Al₃AuSc₂ [R-3m] was studied in DFT-r2SCAN, where its absorption of a small sphere in water (400 to 700 nm) equals 20 μm²/μm³ and its absorption of a small sphere in water (700 to 1350 nm) equals 6.3 μm²/μm³.
Within DFT-r2SCAN, PtTi₃C [Imma] is found to have an absorption of a small sphere in water (400 to 700 nm) of 12 μm²/μm³ and an absorption of a small sphere in water (700 to 1350 nm) of 5.0 μm²/μm³.
Au₃PdSr₂ [Pmm2] was studied in DFT-r2SCAN, where its absorption of a small sphere in water (400 to 700 nm) equals 20 μm²/μm³ and its absorption of a small sphere in water (700 to 1350 nm) equals 12 μm²/μm³.
Within r2SCAN+rVV10, Nd₂Te₅ [Cmcm] is found to have an absorption of a small sphere in water (400 to 700 nm) of 21 μm²/μm³ and an absorption of a small sphere in water (700 to 1350 nm) of 3.7 μm²/μm³.